Calculated properties

Within r²SCAN+rVV10, rhombohedral SmSI(0001) covered by cubic Au(111) is found to have a minimum atom–atom distance between film and substrate of 3.18 Å and an interface dipole potential of 0.964 eV.

Within r²SCAN+rVV10, monoclinic BaPtAuBiSb [#11] is found to have a formation enthalpy of -0.75 eV/atom.

Ni3SnO5 [Pca21] was studied in r²SCAN+U+rVV10, where its density ρ equals 6.84 g/cm3 and its E_hull (compound itself excluded from the hull) equals 37 meV per atom.

monoclinic BaZrSiO5 [#15] was studied in DFT-PBEsol, where its CBM effective mass equals 1.08 m_e.